With PET-OMat-S (machine-learned potential), we obtain for the gallium vanadium carbide GaVC2 [R3m, #160] a volume of the unit cell (hexagonal axes) of 147.1 Å³, a number of atoms in the cell of 12 and a volume per atom of 12.26 Å³.
Calculations on In5Ga3Bi8 [C2/m] with r2SCAN+SOC yield a unit-cell volume of 947.5 Å³ and a number of formula units Z of 2.
With r2SCAN meta-GGA, we obtain for the magnesium silver boride MgAgB [P-3m1, #164] a conventional cell volume (Z = 2) of 83.34 Å³.
Calculations on rocksalt lutetium monosulfide with GGA-PBEsol yield a conventional cell volume of 149.5 Å³ and a number of atoms in the cell of 8.
With r2SCAN+rVV10, we obtain for CeCoIn5 [P4/mmm] a cell volume V of 158.1 Å³ and a number of atoms in the cell of 7.
With SevenNet-l3i5 (machine-learned potential), we obtain for the Zn-Pd-Ni-In compound ZnPdNiIn [F-43m, #216] a unit cell volume of 243.8 Å³ and a number of atoms in the cell of 16.
Calculations on the Ta-V-Cu compound TaV3Cu2 [P-1, #2] with GGA-PBEsol yield a unit-cell volume (Z = 2) of 159.5 Å³.
With GGA-PBEsol, we obtain for In6P3Sb2As [Cm, #8] a unit-cell volume (Z = 2) of 691.0 Å³.
Calculations on the Ni-Fe compound Ni3Fe [Pmmn, #59] with EAM (force field) yield a volume of the unit cell (Z = 2) of 84.36 Å³ and a volume per atom of 10.55 Å³.
Calculations on ZnB12O14(OH)10 [P21/c, #14] with vdW-DF-cx yield a conventional cell volume (Z = 2) of 837.5 Å³.
Calculations on the lanthanum ruthenium gallium germanide La3RuGa3Ge2 [P-62m, #189] with r2SCAN meta-GGA yield a unit-cell volume (Z = 1) of 202.0 Å³.
With r2SCAN+rVV10, we obtain for C16H15NO4 [P-1, #2] a conventional cell volume of 634.3 Å³ and a number of formula units Z of 2.